First-principles data

r2SCAN+rVV10 run on triclinic C8H14O8 (P-1) finished: H–O nearest-neighbor distance = 0.98 Å, C–H nearest-neighbor distance = 1.09 Å, C–O nearest-neighbor distance = 1.21 Å
r2SCAN+rVV10 run on monoclinic K2TeSe4 (C2/m) finished: hole effective mass along b = 0.32 mₑ, mh at 8° to the (001) plane normal = 0.61 mₑ, effective hole mass along a direction 8° from the a axis = 1.4 mₑ